{"formula": "tetragonal Y₄Rh₃Pd", "sg": "P4/mmm", "xc": "r2SCAN", "Re εr at 633 nm wavelength": -5.2, "Im(ε) at 633 nm": 9.3}
{"formula": "tetragonal Y₅MgAg₄", "sg": "P4/mmm", "xc": "r2SCAN", "Re εr at 633 nm wavelength": -3.7, "Im(ε) at 633 nm": 9.5}